Calculated properties

Compound & Symmetry & Theory & Result \\
\hline
CaMg2Au2Ga2 & R-3m & DFT-r2SCAN & stiffness coefficient c11 153 GPa; stiffness coefficient c12 57.1 GPa; stiffness coefficient c13 38.7 GPa; stiffness coefficient c33 66.9 GPa; stiffness coefficient c44 29.9 GPa; stiffness coefficient c14 -4.5 GPa \\
Ga3Pt2Ba4 & C2/m & DFT-r2SCAN & 450 nm reflectance 40 %; 550 nm reflectance 52 %; 633 nm reflectance 53 %; 650 nm reflectance 54 % \\
Cu4ErBa2O8 & Cmmm & DFT-r2SCAN & compression modulus 119 GPa \\
Ti6Fe7Zn5 & R-3m & DFT-r2SCAN & maximum local moment m_max 2.66 μ_B; magnetization 0.41 T; unsigned degree of spin polarisation at E_F 0.00 % \\